{"formula": "MnRuF₆", "sg": "P1̄", "xc": "r2SCAN", "E_form [eV per atom]": -2.37}
{"formula": "MgSn₃SbTe₃", "sg": "Pm3̄m", "xc": "r2SCAN", "E_form [eV per atom]": -0.34}
{"formula": "Mn₂Rh₄PbGe", "sg": "P4/nmm", "xc": "r2SCAN", "E_form [eV per atom]": -0.43}
{"formula": "BaCaTe₂", "sg": "I4₁/amd", "xc": "r2SCAN+rVV10", "E_form [eV per atom]": -1.96}
{"formula": "GaAl₄As₄P", "sg": "I4̄", "xc": "PBEsol", "E_form [eV per atom]": -0.43}
{"formula": "HfIr", "sg": "F4̄3m", "xc": "PBE", "E_form [eV per atom]": 0.23, "experiment": "HfIr (phase not stated): formation enthalpy -196.1 kJ/mol (crystal structure not reported)"}
{"formula": "W₂CoOsB₂", "sg": "Pmc2₁", "xc": "r2SCAN", "E_form [eV per atom]": -0.21}
{"formula": "CsMnVO4", "sg": "P63", "xc": "r2SCAN+U", "E_form [eV per atom]": -2.35}
{"formula": "FeThI₅Br", "sg": "P1", "xc": "r2SCAN+U", "E_form [eV per atom]": -1.08}
{"formula": "ScAuGe", "sg": "P6₃mc", "xc": "PET-OMat-S (machine-learned potential)", "E_form [eV per atom]": -0.73}
{"formula": "KMg₄As₃", "sg": "R3̄m", "xc": "PBE", "E_form [eV per atom]": -0.65}
{"formula": "NaAuO₂", "sg": "Pmma", "xc": "r2SCAN", "E_form [eV per atom]": -0.85}
{"formula": "AlBNAs", "sg": "R3m", "xc": "SCAN", "E_form [eV per atom]": -0.72}
{"formula": "CsNaPdBr₆", "sg": "F4̄3m", "case": "spin-unpolarized", "xc": "r2SCAN+rVV10", "E_form [eV per atom]": -0.93}
{"formula": "Ca₄Au₅Ge₃", "sg": "Cm", "xc": "r2SCAN", "E_form [eV per atom]": -0.78}
{"formula": "Hg₇Ga₂H₂Te₉", "sg": "Amm2", "xc": "r2SCAN+D4", "E_form [eV per atom]": -0.16}